Calculated properties

Q: What does AM05 give for TaNbCu3Al3 (space group P4mm)?
A: The volume is 14.5 Å³ per atom.